## Ca₃O₁₂Ti₅ (R3̄c)
r2SCAN+U results
unit cell volume (hexagonal axes, Z = 12): 2990 Å³

## Ge₂SiSnTe₈ (P4̄)
DFT (r2SCAN) results
remark: doubtful: it relaxed to a cell whose proportions differ from the given one's by over 8%
unit cell volume: 442.0 Å³
number of formula units Z: 1

## AuGaLi₂ (F4̄3m)
rSCAN results
unit cell volume (16 atoms): 235.5 Å³

## CeCo₂CmO₆ (P2₁)
r2SCAN+U results
unit cell volume: 234.0 Å³
number of atoms in the cell: 20

## L12 Ni3Co (Pm-3m)
DFT-PBEsol results
volume of the conventional unit cell: 41.59 Å³
number of atoms in the cell: 4

## Ni₂O₁₅V₈ (C2/c)
r2SCAN+U results
volume of the unit cell (Z = 4): 995.0 Å³
volume per atom: 9.950 Å³

## HfO₆SnSr₂ (Fm3̄m)
DFT (r2SCAN) results
volume of the conventional unit cell (Z = 4): 546.3 Å³
volume per atom: 13.66 Å³

## Li₃Se₄Ta (I4̄2m)
HSEsol results
unit cell volume: 391.4 Å³
number of atoms in the cell: 16

## wurtzite BP
DFT-PBEsol results
cell volume: 46.17 Å³
number of atoms in the cell: 4
volume per atom: 11.54 Å³

## InTiO2(AsO4) (P-1)
DFT (r2SCAN) results
volume of the conventional unit cell (Z = 2): 229.0 Å³

## Pd4GeSi (P4/mmm)
r2SCAN-L results
conventional cell volume: 97.51 Å³
number of atoms in the cell: 6

## Cr₂Cu₅Fe₃S₁₀ (P1)
hybrid DFT (HSE06) results
unit cell volume: 360.8 Å³
number of formula units Z: 1

## Al₃LaRhSi₂Y₂ (Amm2)
DFT (r2SCAN) results
unit cell volume (Z = 2): 364.7 Å³

## B₂Fe₄MnP (I4/mcm)
CHGNet 0.3.0 (machine-learned potential) results
unit cell volume (Z = 4): 305.7 Å³

## AsB₂P₃Sb₂ (P3m1)
hybrid DFT (HSE06) results
volume of the conventional unit cell: 144.5 Å³
number of formula units Z: 1

## Al₃Ga₇ (C2/m)
PET-OMAD-S (machine-learned potential) results
remark: doubtful: it relaxed to a cell whose proportions differ from the given one's by over 8%
cell volume (20 atoms): 341.3 Å³
volume per atom: 17.06 Å³